| compound | symmetry | case | theory | remark | result |
|---|---|---|---|---|---|
| MnPd7Ge2 | I4/mmm | - | DFT (r2SCAN) | - | plasma energy ħω_p 3.84 eV; rms band velocity at the Fermi level 5.54 ×10⁵ m/s; resistivity–mean free path product (ρλ) 20.7 ×10⁻¹⁶ Ω m²; minimum unscreened plasma frequency 3.01 eV; highest plasma frequency ωp in any direction 4.19 eV; electrical resistivity times electron mean free path (ρ·λ) for transport along the best axis 18.0 ×10⁻¹⁶ Ω m² |
| Ba8RhPd3 | C222 | - | DFT (r2SCAN) | - | maximum ρλ over the transport axes 60.8 ×10⁻¹⁶ Ω m² |
| FeTi(PO4)2 | P21/m | - | r2SCAN+U | - | electron DOS effective mass 14 m_0; NC (300 K) 1.3e+21 cm⁻³; gap to the next-higher conduction band in the same spin channel 0.00 eV; hole DOS effective mass 23 m_0; NV (300 K) 2.7e+21 cm⁻³; separation of the two highest valence bands in the VBM spin channel 0.00 eV |
| SrZnO2 | R-3m | at 12 GPa | PBEsol+D3(BJ)+U | - | lowest zone-centre optic mode frequency (negative when imaginary) 92.59 cm^-1 |
| La2MgSn | P4/mmm | - | DFT (r2SCAN) | - | V/N 30.5 Å³/atom |
| NbW6 | R-3m | - | HSE12s | without LO-TO splitting | highest optical phonon frequency at Γ 259 cm^-1 |
| SrMg2AgAu4 | R-3m | - | DFT (r2SCAN) | - | total DOS at the Fermi energy calculated with SOC 0.28 per eV per atom |
| C14H9BrN2 | P21 | - | r2SCAN with spin–orbit coupling | - | SOC-induced valence-band spin splitting 11 meV; spin splitting ΔCB 0.00 meV |